{"formula": "glaserite-type K₃LuV₂O₈", "xc": "r2SCAN", "K0 [GPa]": 52}
{"formula": "Sc₄Rh₂PdAu", "sg": "R3̄m, No. 166", "xc": "r2SCAN", "remark": "metallic, and in good metals electrons carry most of the heat", "B/G": 3.40, "longitudinal speed of sound [km/s]": 4.76, "transverse acoustic velocity [km/s]": 2.19, "mean acoustic wave velocity [km/s]": 2.47, "T_Debye [K]": 282, "minimal lattice thermal conductivity (k_min) [W/(m·K)]": 0.75}
{"formula": "Tm₂₆S₃₃", "sg": "Cm, No. 8", "xc": "r2SCAN", "root mean square Fermi velocity [10⁵ m/s]": 4.28, "plasma frequency anisotropy ωp,mid/ωp,min": 6.2}
{"formula": "Cu₃Au₂Zn₄", "sg": "C2/m, No. 12", "xc": "r2SCAN", "mean imaginary part of the interband dielectric function from 800 to 2500 nm": 24}
{"formula": "Pd2Ni", "sg": "Immm", "case": "(001) surface, 12.2 Å film", "xc": "HSE06", "remark": "doubtful: the cells may be in different spin or electronic states, so their differences needn't come from the stated change", "net spin moment [μ_B/atom]": 0.61}
{"formula": "ordered Zn₀.₇₅Hg₀.₂₅S", "sg": "P6₃mc, No. 186", "xc": "HSE06", "calculated band gap [eV]": 2.43}
{"formula": "Mn₃CrSn₂(PO₄)₆", "sg": "P1, No. 1", "xc": "r²SCAN+U", "CBM effective mass [m0]": 7.50}
{"formula": "BaBe(AsO4)F", "sg": "Cc", "xc": "r2SCAN", "E_hull [meV atom⁻¹]": 0.0, "cohesive energy of the solid [eV atom⁻¹]": 5.28, "theoretical density [g/cm^3]": 4.74}
{"formula": "2D heterostructure phosphorene/MoSi₂N₄", "xc": "r²SCAN+rVV10", "Eb [meV/Å²]": 19.14, "van der Waals gap [Å]": 3.463, "interface dipole [eV]": 0.158}
{"formula": "orthorhombic Sm₂TiO₅", "xc": "r2SCAN", "average Bader charge of Sm [e]": 2.22, "average Bader charge of Ti [e]": 2.27, "average Bader charge of O [e]": -1.34}
{"formula": "KPd6Se2", "sg": "P4/mmm", "xc": "r2SCAN", "modulus of rigidity [GPa]": 22, "modulus of elasticity [GPa]": 60}
{"formula": "CaIn2PbBr6", "sg": "R3", "xc": "r2SCAN", "⟨ε∞⟩": 3.990, "isotropically averaged refractive index n(λ → ∞)": 1.998, "linear birefringence (e-ray index minus o-ray index)": -0.041}
{"formula": "Cu₅Si", "sg": "P6̄2m, No. 189", "xc": "r²SCAN+D3(BJ)", "electronic density of states near the Fermi level (within about 0.2 eV) [states/eV per atom]": 0.299}
{"formula": "Ir₅CuAl₄", "sg": "P4/mmm, No. 123", "xc": "r2SCAN", "DOS(EF) (with SOC) [per eV per atom]": 0.25, "spin-orbit-corrected cohesive energy E_coh [eV atom⁻¹]": 5.81}
{"formula": "Ca₂MnTaO₆", "sg": "P1̄, No. 2", "xc": "r²SCAN+U", "Weiss constant θ [K]": -25}
{"formula": "CuMnCr₄S₈", "sg": "F4̄3m, No. 216", "xc": "r2SCAN", "EFG Vzz (Cu) [×10²¹ V/m²]": 0.00, "EFG Vzz (Mn) [×10²¹ V/m²]": 0.00, "EFG Vzz (Cr) [×10²¹ V/m²]": -0.79, "EFG asymmetry parameter η at the Cr site": 0.00, "magnitude of e²qQ/h at the Cr site [MHz]": 2.85, "highest ν_NQR(Cr) [MHz]": 1.43}
{"formula": "ZnIn₂Se₄", "sg": "P4̄2m, No. 111", "xc": "evGW0@PBEsol", "calculated band gap [eV]": 1.79, "experiment": "ZnIn2Se4 (defect chalcopyrite, I-4): band gap = 1.82 eV (298 K)"}
{"formula": "CaIr₂SiP", "sg": "I4mm, No. 107", "case": "fixed CaCo₂SiP cell", "xc": "LDA", "electronic density of states near the Fermi level (within about 0.2 eV) [states/eV per atom]": 0.321}
{"formula": "BaIn₂O₄", "sg": "P2₁/m, No. 11", "case": "potassium-on-barium substitution, in the growth limit that most favours this defect", "xc": "r²SCAN with HSE06 band edges", "remark": "further charges may be stable", "defect formation energy at the valence band maximum (q = +1) [eV]": 2.36, "defect formation energy at the valence band maximum (q = 0) [eV]": 1.67, "defect formation energy at the valence band maximum (q = -1) [eV]": 2.45}
{"formula": "Be₄SeO₇", "sg": "F4̄3m, No. 216", "xc": "r2SCAN", "lowest zone-center optical phonon frequency (negative if imaginary) [cm⁻¹]": 161.3}
{"formula": "CaTa₃O₆", "sg": "Immm, No. 71", "xc": "r2SCAN", "ρλ product [10⁻¹⁶ Ω m²]": 36.8, "ρ × λ (best axis) [10⁻¹⁶ Ω m²]": 21.0, "product of bulk resistivity and mean free path along the least favourable axis [10⁻¹⁶ Ω m²]": 106.7, "transport spin polarization (negative if minority spins dominate) [%]": 0.00}
{"formula": "K2LiInAs2", "sg": "Cmce", "xc": "r²SCAN+rVV10 with HSE06 band edges", "p-type pinning level above the valence band edge [eV]": -0.27, "n-type doping limit (E_CBM − EF) [eV]": -0.07}
{"formula": "CsAgO", "sg": "I4/mmm, No. 139", "case": "(110)-oriented surface, 2 Cs termination above AgO₂", "xc": "r²SCAN+rVV10", "half the trace of the surface stress tensor (tensile positive) [N/m]": 0.6}
{"formula": "BeSnAs₂", "sg": "P4̄m2, No. 115", "xc": "r2SCAN", "formation energy [eV atom⁻¹]": -0.24}